DFT results

compound  symmetry  system  theory  remark  result  expt.
BaBi<sub>2</sub>O<sub>4</sub>  Cmcm  -  HSE12s  -  electron effective mass m* 0.59 m₀  -
C<sub>18</sub>H<sub>26</sub>Lu<sub>2</sub>N<sub>2</sub>O<sub>20</sub>  P-1  -  HSE  -  theoretical smallest direct gap 4.83 eV; theoretical fundamental gap including spin–orbit effects 4.71 eV  -
a-Si<sub>0.72</sub>La<sub>0.28</sub>O<sub>x</sub>  -  -  r²SCAN+rVV10  a learned potential made the glass  Born effective charge averaged over La atoms 3.91 e; Born effective charge averaged over O atoms -1.85 e; Born effective charge averaged over Si atoms 3.26 e  -
VO  Cmcm  temperature: 300  Boltzmann equation in r²SCAN+U  -  r2SCAN+U BTE mode-averaged phonon linewidth normalized by frequency at 300 K 0.60 %; coherence fraction κ<sub>C</sub>/κ<sub>L</sub> at 300 K (r2SCAN+U, BTE) 1.00 %  -
Zr<sub>5</sub>Te  C2/m  -  r²SCAN  -  electronic density of states at the Fermi level N(E<sub>F</sub>) 0.93 per eV per atom  -
Si<sub>1−x</sub>Ge<sub>x</sub> (x = 0.1875)/Si<sub>1−x</sub>Ge<sub>x</sub> (x = 0.40625) heterojunction, pseudomorphic on Si(001)  -  -  HSE06+SOC  -  conduction band offset (Si<sub>0.59375</sub>Ge<sub>0.40625</sub> relative to Si<sub>0.8125</sub>Ge<sub>0.1875</sub>) 0.082 eV; valence band offset (Si<sub>0.8125</sub>Ge<sub>0.1875</sub> relative to Si<sub>0.59375</sub>Ge<sub>0.40625</sub>) -0.232 eV; theoretical bandgap of Si<sub>0.8125</sub>Ge<sub>0.1875</sub> 0.980 eV; theoretical bandgap of Si<sub>0.59375</sub>Ge<sub>0.40625</sub> 0.831 eV  -
YbAu  Pnma  -  r²SCAN  -  elastic constant C<sub>44</sub> 32.3 GPa; elastic constant C<sub>55</sub> 22.1 GPa; elastic constant C<sub>66</sub> 41.0 GPa  -
NaTlBaO3  C2/c  -  r²SCAN  -  EFG V<sub>zz</sub> (Na) 0.93 ×10²¹ V/m²; Na quadrupolar asymmetry parameter η<sub>Q</sub> 0.47; magnitude of the Na quadrupole coupling constant 2.34 MHz; highest zero-field quadrupole resonance frequency of the Na nuclei 1.21 MHz; EFG V<sub>zz</sub> (Tl) 20.3 ×10²¹ V/m²; Tl quadrupolar asymmetry parameter η<sub>Q</sub> 0.95  -
HgSnAsSb  R3m  -  BEEF-vdW  -  atomic volume 34.2 Å3/atom  -
LaIrAs  I4<sub>1</sub>md  +2% biaxial strain in the (100) plane  vdW-DF-C09  -  theoretical band-gap energy 0.00 eV  unstrained LaIrAs (I41md): band gap 0 eV (a metal, no gap)
Fm-3m Au(111) on I41/amd TiO2(101)  -  -  r²SCAN+rVV10  this method failed a lab check: work of separation  work of separation 0.58 J/m²  -
ZnSiAsP  Cc  Al<sub>Si</sub> center, in the growth that favours it most  r²SCAN with HSE06 band edges  -  defect formation energy of the 0 charge state for E<sub>F</sub> at the valence band edge 0.84 eV; defect formation energy of the -1 charge state for E<sub>F</sub> at the valence band edge 0.87 eV  -
Zr<sub>2</sub>Si<sub>2</sub>TeSe  P4mm  -1% biaxial strain in the (110) plane  GGA-PBEsol  -  lowest optical phonon frequency at Γ (imaginary shown as negative) 95.50 1/cm  -
WS2  P-6m2  -  r²SCAN+SOC  The undoped crystal's own electrons and holes change the coefficient by 10 μV/K or more up to 10¹⁸ per cm³ at 900 K, and the second set's often at heavier doping and lower temperature too. Those values hang on the gap, and on giving electrons and holes the same relaxation time. r2SCAN usually makes a gap too narrow. HSE06 gives these bands a gap of 1.59 eV  undoped a-axis Seebeck coefficient at 900 K -129 uV/K  -
LiAgAl<sub>2</sub>Se<sub>4</sub>  I-4  -  GGA-PBEsol  doubtful  m<sub>h</sub>* (harmonic average over directions) 1.450 m₀  -
MnIr<sub>5</sub>  Cmmm  -  r²SCAN  -  bulk elastic modulus 307 GPa  -
C<sub>9</sub>H<sub>11</sub>ClN<sub>6</sub>O<sub>2</sub>  P2<sub>1</sub>  -  r²SCAN+rVV10  -  per-atom electron population of the occupied C(2p) states 2.5; occupied C 2p band center relative to the valence band maximum -5.45 eV; per-atom electron population of the occupied H(1s) states 0.7; occupied H 1s band center relative to the valence band maximum -5.31 eV; per-atom electron population of the occupied O(2p) states 4.6; occupied O 2p band center relative to the valence band maximum -3.17 eV  -
rhombohedral Bi<sub>2</sub>Se<sub>3</sub>(0001)/rhombohedral NaInS<sub>2</sub>(10-11) junction  -  -  r²SCAN+rVV10 with HSE06 band edges  -  valence band offset (Bi<sub>2</sub>Se<sub>3</sub> relative to NaInS<sub>2</sub>) 0.319 eV; conduction band offset (Bi<sub>2</sub>Se<sub>3</sub> relative to NaInS<sub>2</sub>) -2.26 eV  -
Ba<sub>4</sub>RhAsBr<sub>2</sub>  P2/m  -  r²SCAN+rVV10  -  effective mass of electrons at an angle of 3° to [101] 0.35 m₀; electron effective mass along the b axis 0.47 m₀; effective mass of electrons in the [10−1] direction 12 m₀  -
Pt<sub>2</sub>AuAl  P4/mmm  -  r²SCAN  -  bulk elastic modulus 199 GPa  -
Sc(TeO<sub>3</sub>)Cl  Pnma  -  r²SCAN  -  atomic volume 17.3 Å3/atom  -
Ta<sub>5</sub>Mo<sub>4</sub>Pt  P4/mmm  (110)-oriented surface, 9.1 Å film  vdW-DF3-opt2  -  work function 4.82 eV  -
Ba<sub>3</sub>Ag<sub>2</sub>Sn<sub>7</sub>  Cmmm  -  r²SCAN  -  average Ba Bader charge 1.22 e; average Ag Bader charge -0.54 e; average Sn Bader charge -0.37 e  -
MgZn<sub>2</sub>(AsO<sub>4</sub>)<sub>2</sub>  P2<sub>1</sub>/c  V<sub>As</sub> center  HSE  -  (+2/+1) charge transition level above the VBM 1.69 eV; (+2/+1) charge transition level below the CBM 3.20 eV; (+1/0) charge transition level above the VBM 2.33 eV; donor ionization energy (+1/0) 2.56 eV; acceptor ionization energy (0/−1) 2.46 eV; (0/−1) charge transition level below the CBM 2.43 eV  -